DFT results

rhombohedral Ba<sub>2</sub>Pd<sub>6</sub>ZnIn (R-3, #148) / DFT-r2SCAN / E<sub>hull</sub>: 80 meV atom⁻¹ / E<sub>coh</sub>: 3.82 eV/atom / D(E<sub>F</sub>): 0.41 per eV per atom / γ<sub>bare</sub>: 9.6 mJ/(mol K²) / crystallographic density D<sub>x</sub>: 8.19 g/cc
orthorhombic Sr<sub>2</sub>CuRhO<sub>5</sub> (Cmc2<sub>1</sub>, #36) / DFT-r2SCAN / heat capacity at 50 K and constant volume: 35.1 J/(mol K) / heat capacity at 100 K and constant volume: 85.5 J/(mol K) / heat capacity at 200 K and constant volume: 153.0 J/(mol K) / heat capacity at 298 K and constant volume: 184.5 J/(mol K) / heat capacity at 600 K and constant volume: 212.4 J/(mol K) / heat capacity at 1000 K and constant volume: 220.5 J/(mol K)
orthorhombic Cu<sub>3</sub>InO<sub>6</sub> (Cmmm, #65) / DFT-r2SCAN / vibrational entropy at 50 K: 9 J/(mol K) / vibrational entropy at 100 K: 38 J/(mol K) / vibrational entropy at 200 K: 112 J/(mol K) / vibrational entropy at 298 K: 180 J/(mol K) / vibrational entropy at 600 K: 329 J/(mol K) / vibrational entropy at 1000 K: 450 J/(mol K)
SrRu2O6 (P-31m), +1.6% biaxial strain in the (10-10) plane / PBEsol+DMFT / electronic specific heat coefficient: 10.143 mJ/(mol K²)
hexagonal Ta<sub>3</sub>SiS<sub>6</sub> (P6<sub>3</sub>/mcm, #193) / DFT-r2SCAN / E<sub>hull</sub>: 84 meV atom⁻¹ / E<sub>coh</sub>: 5.65 eV/atom / D(E<sub>F</sub>): 0.25 per eV per atom / γ<sub>bare</sub>: 5.9 mJ/(mol K²) / crystallographic density D<sub>x</sub>: 6.77 g/cc / formation enthalpy with spin-orbit coupling: -1.019 eV/atom
tetragonal MnPd<sub>15</sub>Sb<sub>4</sub> (P4/mmm, #123) / DFT-r2SCAN / E<sub>hull</sub>: 38 meV atom⁻¹ / E<sub>coh</sub>: 4.12 eV/atom / D(E<sub>F</sub>): 0.40 per eV per atom / γ<sub>bare</sub>: 18.8 mJ/(mol K²) / crystallographic density D<sub>x</sub>: 11.1 g/cc / formation enthalpy with spin-orbit coupling: -0.370 eV/atom
VAlB (Cmcm) / r2SCAN, harmonic, at constant volume / harmonic heat capacity at 298 K by r2SCAN: 54.6 J/(mol K)
orthorhombic Y<sub>7</sub>Pd<sub>2</sub>Te<sub>2</sub> (Imm2, #44) / DFT-r2SCAN / E<sub>hull</sub>: 0.0 meV atom⁻¹ / E<sub>coh</sub>: 4.72 eV/atom / D(E<sub>F</sub>): 0.73 per eV per atom / γ<sub>bare</sub>: 18.9 mJ/(mol K²) / crystallographic density D<sub>x</sub>: 5.95 g/cc / formation enthalpy with spin-orbit coupling: -0.934 eV/atom
Cs$_3$NaU$_2$Se$_6$ (C2/m, #12) / r2SCAN+rVV10 / E<sub>hull</sub>: 0.0 meV atom⁻¹ / E<sub>coh</sub>: 4.23 eV/atom / D(E<sub>F</sub>): 0.18 per eV per atom / γ<sub>bare</sub>: 5.0 mJ/(mol K²) / crystallographic density D<sub>x</sub>: 5.76 g/cc / formation enthalpy with spin-orbit coupling: -1.603 eV/atom
tetragonal SrCuTeF (P4/nmm, #129), element: Te / harmonic phonons in HSE06 (as a correction to r2SCAN's) / upper edge divided by lower edge of the lowest-frequency gap in the HSE06 phonon spectrum (set to 1 without a gap): 1.1 / HSE06 zero-point energy: 25.2 meV atom⁻¹ / HSE06 vibrational entropy S<sub>vib</sub> at 298 K: 159.2 J/(mol K) / heat capacity at 298 K in the harmonic approximation (HSE06): 95.6 J/(mol K) / centroid of the Te partial vibrational density of states (VDOS) in HSE06: 105 cm⁻¹ / average force constant of tellurium (HSE06): 97 N/m
MgZr12Al3 (P4/mmm) / DFT-r2SCAN / E<sub>hull</sub>: 12 meV atom⁻¹ / E<sub>coh</sub>: 5.27 eV/atom / D(E<sub>F</sub>): 0.83 per eV per atom / γ<sub>bare</sub>: 31.2 mJ/(mol K²) / crystallographic density D<sub>x</sub>: 5.84 g/cc
triclinic Co<sub>2</sub>GeO<sub>3</sub> (P-1, #2) / r2SCAN+U / heat capacity at 50 K and constant volume: 22.2 J/(mol K) / heat capacity at 100 K and constant volume: 56.4 J/(mol K) / heat capacity at 200 K and constant volume: 100.8 J/(mol K) / heat capacity at 298 K and constant volume: 121.8 J/(mol K) / heat capacity at 600 K and constant volume: 141.6 J/(mol K) / heat capacity at 1000 K and constant volume: 146.4 J/(mol K)
hexagonal Zr<sub>7</sub>Rh<sub>3</sub> (P6<sub>3</sub>mc, #186) / DFT-r2SCAN / E<sub>hull</sub>: 0.0 meV atom⁻¹ / E<sub>coh</sub>: 6.15 eV/atom / D(E<sub>F</sub>): 0.95 per eV per atom / γ<sub>bare</sub>: 22.3 mJ/(mol K²) / crystallographic density D<sub>x</sub>: 7.54 g/cc
D019 WCo<sub>3</sub>, biaxially strained by -3% in the (0001) plane, cell otherwise fixed / PBEsol+DMFT / electronic specific heat coefficient: 16.936 mJ/(mol K²)
HgIn6Te4 (P-1) / r2SCAN+rVV10 / E<sub>hull</sub>: 98 meV atom⁻¹ / E<sub>coh</sub>: 2.65 eV/atom / D(E<sub>F</sub>): 0.31 per eV per atom / γ<sub>bare</sub>: 7.9 mJ/(mol K²) / crystallographic density D<sub>x</sub>: 6.95 g/cc / formation enthalpy with spin-orbit coupling: -0.223 eV/atom
orthorhombic Mg<sub>2</sub>Au<sub>5</sub>Zn (Pbam, #55) / DFT-r2SCAN / E<sub>hull</sub>: 5 meV atom⁻¹ / E<sub>coh</sub>: 3.16 eV/atom / D(E<sub>F</sub>): 0.26 per eV per atom / γ<sub>bare</sub>: 4.88 mJ/(mol K²) / crystallographic density D<sub>x</sub>: 13.48 g/cc / formation enthalpy with spin-orbit coupling: -0.422 eV/atom
tetragonal PtZnGe (P4/nmm, #129) / DFT-r2SCAN / E<sub>hull</sub>: 80 meV atom⁻¹ / E<sub>coh</sub>: 4.02 eV/atom / D(E<sub>F</sub>): 0.28 per eV per atom / γ<sub>bare</sub>: 1.98 mJ/(mol K²) / crystallographic density D<sub>x</sub>: 11.78 g/cc / formation enthalpy with spin-orbit coupling: -0.329 eV/atom
TbRhZn (Pnma) / DFT-r2SCAN / E<sub>hull</sub>: 0.0 meV atom⁻¹ / D(E<sub>F</sub>): 0.44 per eV per atom / γ<sub>bare</sub>: 3.12 mJ/(mol K²) / crystallographic density D<sub>x</sub>: 9.72 g/cc
orthorhombic ZrRuAl (Cmcm, #63) / DFT-r2SCAN / E<sub>hull</sub>: 65 meV atom⁻¹ / E<sub>coh</sub>: 5.88 eV/atom / D(E<sub>F</sub>): 0.54 per eV per atom / γ<sub>bare</sub>: 3.81 mJ/(mol K²) / crystallographic density D<sub>x</sub>: 7.08 g/cc
NbCrMo2C2N2 (P-3m1) / PBEsol+DMFT / electronic specific heat coefficient: 8.008 mJ/(mol K²)
hexagonal FeSi (P6/mmm, #191) / PBEsol+DMFT / electronic specific heat coefficient: 29.12 mJ/(mol K²); vs lab value: FeSi (cubic, P213): Sommerfeld coefficient = 5.1 mJ/(mol K²) (linear term below 0.1 K, from defect-induced carriers)
a-SiO<sub>2</sub>–SrO–Al<sub>2</sub>O<sub>3</sub> (63.9 mol% SiO<sub>2</sub>, 33 mol% SrO, 3.1 mol% Al<sub>2</sub>O<sub>3</sub>) / r2SCAN+rVV10 (remark: a learned potential made the glass) / vibrational entropy at 300 K: 2.14 k_B per atom / zero-point vibrational energy: 89.3 meV atom⁻¹
hexagonal ordered Ta<sub>0.5</sub>Nb<sub>0.5</sub>C (P-6m2, #187), at 20 GPa / PBEsol+DMFT / electronic specific heat coefficient: 1.654 mJ/(mol K²)
SnNb3Se6 (P6322) / DFT-r2SCAN / E<sub>hull</sub>: 0.0 meV atom⁻¹ / E<sub>coh</sub>: 4.71 eV/atom / D(E<sub>F</sub>): 0.35 per eV per atom / γ<sub>bare</sub>: 8.3 mJ/(mol K²) / crystallographic density D<sub>x</sub>: 6.02 g/cc / formation enthalpy with spin-orbit coupling: -0.932 eV/atom
Co3Sn2 with Zn on 2 of 8 Sn sites / DFT-r2SCAN / volume change on formation from the elements: -8.26 % / energy of formation ΔE<sub>f</sub>: 0.0552 eV/atom / signed distance to the convex hull of competing phases (negative if stable): 0.070 eV/atom
Hf4NiRu3 (Pmmm) / DFT-r2SCAN / E<sub>hull</sub>: 55 meV atom⁻¹ / E<sub>coh</sub>: 6.84 eV/atom / D(E<sub>F</sub>): 0.29 per eV per atom / γ<sub>bare</sub>: 5.52 mJ/(mol K²) / crystallographic density D<sub>x</sub>: 13.39 g/cc / formation enthalpy with spin-orbit coupling: -0.727 eV/atom
cubic AlCr<sub>5</sub>S<sub>8</sub> (F-43m, #216) / DFT-r2SCAN / heat capacity at 50 K and constant volume: 41 J/(mol K) / heat capacity at 100 K and constant volume: 140 J/(mol K) / heat capacity at 200 K and constant volume: 263 J/(mol K) / heat capacity at 298 K and constant volume: 305 J/(mol K) / heat capacity at 600 K and constant volume: 337 J/(mol K) / heat capacity at 1000 K and constant volume: 344 J/(mol K)
trigonal AgNiInF<sub>6</sub> (P-31c, #163) / r2SCAN+U / heat capacity at 50 K and constant volume: 52.2 J/(mol K) / heat capacity at 100 K and constant volume: 104.4 J/(mol K) / heat capacity at 200 K and constant volume: 168.3 J/(mol K) / heat capacity at 298 K and constant volume: 194.4 J/(mol K) / heat capacity at 600 K and constant volume: 216.0 J/(mol K) / heat capacity at 1000 K and constant volume: 221.4 J/(mol K)
monoclinic AlNi<sub>2</sub>Cu<sub>5</sub> (C2/m, #12) / PBEsol+DMFT / electronic specific heat coefficient: 9.136 mJ/(mol K²)
hexagonal Nb<sub>2</sub>Ti<sub>3</sub>N<sub>5</sub> (P-6m2, #187) / PBEsol+DMFT / electronic specific heat coefficient: 24.40 mJ/(mol K²)
hexagonal Y<sub>2</sub>Pd<sub>7</sub>Al<sub>12</sub> (P-6, #174) / DFT-r2SCAN / E<sub>hull</sub>: 31 meV atom⁻¹ / E<sub>coh</sub>: 4.62 eV/atom / D(E<sub>F</sub>): 0.20 per eV per atom / γ<sub>bare</sub>: 10.1 mJ/(mol K²) / crystallographic density D<sub>x</sub>: 5.93 g/cc
cubic ScNi<sub>2</sub>Ge (Fm-3m, #225) / r2SCAN, harmonic / ratio of the frequencies just above and just below the lowest phonon gap in r2SCAN (1 for a gapless spectrum): 1.43 / r2SCAN zero-point vibrational energy: 30.0 meV atom⁻¹ / vib. entropy (298 K, r2SCAN): 139.6 J/(mol K)